LaZrAs2 (space group R-3m) was studied in HSE06, where its volume of the conventional unit cell (hexagonal axes) equals 288.5 Å³ and its number of atoms in the cell equals 12.
MnCoGe (space group Pnma) was studied in PET-OMat-S (machine-learned potential), where its cell volume equals 155.2 Å³ and its number of formula units Z equals 4.
Na4Mg3ZnAs4 (space group I-42m) was studied in LDA, where its unit-cell volume equals 504.8 Å³ and its number of formula units Z equals 2.
Ce2NbCo2 (space group Immm) was studied in revTPSS, where its unit cell volume equals 187.3 Å³ and its number of atoms in the cell equals 10.
Within LDA, YCuGa2Al4 (space group P4/mmm) is found to have a volume of the conventional unit cell of 136.9 Å³ and a number of formula units Z of 1.
TiTaMn2 (space group Fm-3m) was studied in r²SCAN, where its unit cell volume (Z = 4) equals 218.1 Å³.
Within SevenNet-0 (machine-learned potential), α-GeTe (space group R3m) is found to have a unit-cell volume (hexagonal axes, 6 atoms) of 170.6 Å³.
ZnPb3 (space group Fm-3m) was studied in LDA, where its cell volume (Z = 4) equals 420.1 Å³.
Within r²SCAN, LuGe2 (space group Cmcm) is found to have a cell volume (Z = 4) of 239.5 Å³ and a volume per atom of 19.96 Å³.
GdB6 (space group Pm-3m) was studied in HSEsol, where its unit-cell volume (7 atoms) equals 67.69 Å³.
Ta4VMo (space group I4/mmm) was studied in HSE06, where its unit cell volume (Z = 4) equals 403.4 Å³.
CsHg2Br5 (space group P21/m) was studied in r²SCAN+rVV10, where its conventional cell volume (16 atoms) equals 539.4 Å³ and its volume per atom equals 33.71 Å³.
Within r²SCAN+D4, GaTeI (space group Pnnm) is found to have a unit-cell volume of 425.8 Å³, a number of atoms in the cell of 12 and a volume per atom of 35.48 Å³.
TaMo2 (space group I4/mmm) was studied in r²SCAN, where its cell volume (6 atoms) equals 97.91 Å³.
Lu3ScC2F4 (space group Cm) was studied in HSE06, where its unit cell volume (20 atoms) equals 272.3 Å³ and its volume per atom equals 13.61 Å³.
ZrAgZn2 (space group P4/mmm) was studied in PBEsol, where its unit cell volume equals 67.78 Å³ and its number of formula units Z equals 1.
Within HISS, NbNiCuAl (space group P-6m2) is found to have a unit cell volume of 109.0 Å³ and a number of atoms in the cell of 8.
Tb2CdTe4 (space group Fd-3m) was studied in r²SCAN, where its unit-cell volume equals 2007 Å³ and its number of atoms in the cell equals 56.
Sr3CoFe2O6 (space group P4/mmm) was studied in LDA, where its unit cell volume (Z = 1) equals 145.6 Å³.
Within PBEsol, Cs2AcYTe4 (space group Imm2) is found to have a unit-cell volume (Z = 4) of 1314 Å³ and a volume per atom of 41.05 Å³.
Within SevenNet-l3i5 (machine-learned potential), WMoSi2 (space group Imm2) is found to have a unit cell volume of 121.0 Å³ and a number of formula units Z of 2.
Pd5AuBi2 (space group I4/mmm) was studied in PET-OMAD-S (machine-learned potential), where its unit-cell volume equals 277.3 Å³, its number of formula units Z equals 2 and its volume per atom equals 17.33 Å³.
Ni3MoO6 (space group P-1) was studied in r²SCAN+U, where its cell volume (80 atoms) equals 818.4 Å³ and its volume per atom equals 10.23 Å³.
InN was studied in PET-MAD-S 1.6+D3(BJ) (machine-learned potential), where its cell volume equals 61.61 Å³, its number of atoms in the cell equals 4 and its volume per atom equals 15.40 Å³.
Ge4SPoTe2 (space group Fmm2) was studied in r²SCAN, where its unit-cell volume (Z = 4) equals 870.7 Å³.
SrCuTeF (space group P4/nmm) was studied in r²SCAN, where its unit-cell volume equals 165.5 Å³, its number of formula units Z equals 2 and its volume per atom equals 20.69 Å³.
Within r²SCAN+U, Na3Ni(CO3)(PO4) (space group P21/m) is found to have a volume of the conventional unit cell (26 atoms) of 295.6 Å³.
Within PET-OMat-S (machine-learned potential), InAl3N2P2 (space group Pm) is found to have a cell volume (8 atoms) of 130.0 Å³ and a volume per atom of 16.25 Å³.
Within PBE, Ta2WPtSi2Ge2 (space group Pm) is found to have a unit cell volume of 127.1 Å³, a number of formula units Z of 1 and a volume per atom of 15.89 Å³.
Within r²SCAN, BeTiN2 (space group P3m1) is found to have a unit cell volume (Z = 1) of 35.36 Å³.
Within HSE06, Cd2Mg3S2Te3 (space group R3m) is found to have a cell volume (hexagonal axes) of 900.4 Å³ and a number of atoms in the cell of 30.
Within r²SCAN+D4, LuTeF7 (space group Cmme) is found to have a conventional cell volume (Z = 4) of 510.1 Å³.